Simulation summary

| compound | space group | functional | states at the Fermi level [per eV per atom] |
|---|---|---|---|
| WMo7 intermetallic | R-3m | r²SCAN | 0.49 |